Simulation summary

Compound & Symmetry & Case & Method & Remark & E_form [eV atom⁻¹] & experiment \\
\hline
Fe2Pd6CuAg & Cm & - & PET-OMat-S (machine-learned potential) & - & -0.06 & - \\
Y2Zn2Al4SiGe & #38 & - & r²SCAN & - & -0.41 & - \\
Y5Zn2Se2 & #64 & - & r²SCAN & - & -1.02 & - \\
PdPt2Te3Se3 & R3 & - & vdW-DF-cx & doubtful: it includes the strain energy of another functional's geometry & -0.33 & - \\
MoNb2N3 & P63/mmc & - & r²SCAN & - & -0.93 & - \\
Pt4Cu5Zn & #83 & - & r²SCAN & - & -0.24 & - \\
Sc2FeCoRu2Sb2 & P-4m2 & - & r²SCAN & - & -0.42 & - \\
Sr4AgIn12 & #229 & - & r²SCAN & - & -0.40 & - \\
Rb3CeU2S6 & #12 & - & r2SCAN+rVV10 & - & -1.88 & - \\
Ti2.2Mn0.8AlC & Pm-3m & random alloy & r²SCAN & - & -0.53 & - \\
Ag5S2F2 & #12 & - & r²SCAN & - & -0.59 & - \\
monoclinic TiO & C2/m & - & r2SCAN+U & - & -2.60 & formation enthalpy = -542.7 kJ/mol (monoclinic, 298 K) \\
Fe2NiB2 & Cmmm & - & r²SCAN & - & -0.16 & - \\
Sc5Co4Ni & P4/mmm & - & rMS-RPBEl & doubtful: it includes the strain energy of another functional's geometry & -0.38 & - \\
NbPdGa2 & #123 & - & r²SCAN & - & -0.45 & - \\
CdZnO2 & #8 & - & r²SCAN & - & -1.35 & - \\